Simulation summary

r2SCAN predicts that RhPtZn₆ (space group Fmmm) has an interband ε2 (0.5 eV) of 78, an interband ε2 (0.75 eV) of 37, an interband ε2 (1 eV) of 33, an interband ε2 (1.25 eV) of 33, an interband ε2 (1.5 eV) of 23 and an interband ε2 (2 eV) of 13. r2SCAN predicts that NpPd2Si2 (space group I4/mmm) has an interband ε2 (3 eV) of 8.3 and an interband ε2 (5 eV) of 8.7. r2SCAN gives HfPdGa2 (space group Pnma) an interband ε2 (3 eV) of 17 and an interband ε2 (5 eV) of 11. r2SCAN predicts that NaSi₁₇ type-II silicon clathrate has an interband ε2 (0.5 eV) of 25, an interband ε2 (0.75 eV) of 9.5, an interband ε2 (1 eV) of 4.7, an interband ε2 (1.25 eV) of 2.7, an interband ε2 (1.5 eV) of 0.93 and an interband ε2 (2 eV) of 0.84. r2SCAN gives LaSc₃ (space group Imm2) an interband ε2 (3 eV) of 9.5 and an interband ε2 (5 eV) of 4.4. r2SCAN+rVV10 predicts that Ca₃Sb₄ (space group Cmcm) has an interband ε2 (3 eV) of 13 and an interband ε2 (5 eV) of 7.3. r2SCAN predicts that Mg₃ZrAu₂ (space group Pmc2₁) has an interband ε2 (3 eV) of 9.4 and an interband ε2 (5 eV) of 5.3. r2SCAN gives Hf₄TaN₄ (space group I4/m) an interband ε2 (3 eV) of 12 and an interband ε2 (5 eV) of 5.7. r2SCAN gives Hf2TaNbC4 (space group P2/m) an interband ε2 (0.5 eV) of 50, an interband ε2 (0.75 eV) of 16, an interband ε2 (1 eV) of 9.6, an interband ε2 (1.25 eV) of 7.8, an interband ε2 (1.5 eV) of 6.3 and an interband ε2 (2 eV) of 5.3. r2SCAN predicts that Sc2Ni2Ga (space group Immm) has an interband ε2 (3 eV) of 14 and an interband ε2 (5 eV) of 8.1. r2SCAN predicts that La2CuGa7 (space group P4mm) has an interband ε2 (3 eV) of 18 and an interband ε2 (5 eV) of 7.4. r2SCAN predicts that TiAl₅ (space group Cmmm) has an interband ε2 (3 eV) of 21 and an interband ε2 (5 eV) of 8.8. r2SCAN+rVV10 gives Y₅SiTe₄ (space group I4/m) an interband ε2 (0.5 eV) of 16, an interband ε2 (0.75 eV) of 7.1, an interband ε2 (1 eV) of 5.2, an interband ε2 (1.25 eV) of 3.5, an interband ε2 (1.5 eV) of 2.8 and an interband ε2 (2 eV) of 5.5. r2SCAN predicts that Hf₂V₃Pt (space group R3̄m) has an interband ε2 (3 eV) of 15 and an interband ε2 (5 eV) of 8.6. r2SCAN predicts that Sr₂Pt₄Al₃Si (space group P4̄m2) has an interband ε2 (0.5 eV) of 90, an interband ε2 (0.75 eV) of 44, an interband ε2 (1 eV) of 32, an interband ε2 (1.25 eV) of 27, an interband ε2 (1.5 eV) of 17 and an interband ε2 (2 eV) of 14. r2SCAN predicts that Sr₂AgIn₇ (space group P4̄m2) has an interband ε2 (0.5 eV) of 43, an interband ε2 (0.75 eV) of 30, an interband ε2 (1 eV) of 29, an interband ε2 (1.25 eV) of 26, an interband ε2 (1.5 eV) of 31 and an interband ε2 (2 eV) of 25.